At the GGA-PBEsol level, GaInAsSb in Pmmm shows a unit cell volume of 89.89 Å³ and a number of formula units Z of 1. At the LDA level, Ga-I shows a unit cell volume (8 atoms) of 148.2 Å³ and a volume per atom of 18.53 Å³.